First-principles data

formula & symmetry & theory & result \\
\hline
Cs3Pd2Hg7 & I4/mmm & r2SCAN+rVV10 & volume of the unit cell 830.4 Å³; number of atoms in the cell 24 \\
MgSi2Se5 & C2/m & r2SCAN+rVV10 & cell volume V (32 atoms) 819.8 Å³ \\
HoSH & P-6m2 & r²SCAN & volume of the unit cell (Z = 1) 44.56 Å³; volume per atom 14.85 Å³ \\
Sc$_2$CoCuSn$_2$ & P3m1, No. 156 & r²SCAN & cell volume V 113.2 Å³; number of atoms in the cell 6; volume per atom 18.86 Å³ \\
Hf$_3$SiO$_8$ & C2/m, No. 12 & MACE-MPA-0 (machine-learned potential) & volume of the unit cell 273.5 Å³; number of atoms in the cell 24 \\
CaAg$_3$B & P$\bar{6}$m2, No. 187 & GGA-PBEsol & unit cell volume (5 atoms) 88.94 Å³; volume per atom 17.79 Å³ \\
HfSiGe$_2$O$_8$ & Pmmm, No. 47 & r²SCAN & volume of the conventional unit cell (12 atoms) 118.3 Å³ \\
Zr2PdNi & P4/mmm & GGA-PBEsol & unit cell volume 67.90 Å³; number of atoms in the cell 4 \\
Ru$_2$Ti$_3$ & I4/mmm, No. 139 & GGA-PBEsol & conventional cell volume (10 atoms) 144.8 Å³ \\
orthorhombic CaZrO$_3$ & - & BLYP & volume of the conventional unit cell (20 atoms) 269.6 Å³ \\
SnZn3Se4 & R3m & r²SCAN & volume of the conventional unit cell (hexagonal axes, Z = 3) 618.0 Å³ \\
wolframite-type MgMoO$_4$ & - & r2SCAN+rVV10 & volume of the unit cell 129.3 Å³; number of formula units Z 2 \\
ScCrO3 & R3c & r²SCAN & unit cell volume (hexagonal axes) 315.3 Å³; number of formula units Z 6; volume per atom 10.51 Å³ \\
IrAgCu2 & P2/m & LDA & volume of the unit cell (4 atoms) 52.59 Å³ \\
NiFe & P$\bar{6}$m2, No. 187 & MACE-MPA-0 (machine-learned potential) & unit cell volume 22.81 Å³; number of atoms in the cell 2 \\
K5PS & P4/mmm & PET-OMat-S (machine-learned potential) & conventional cell volume (Z = 1) 232.7 Å³ \\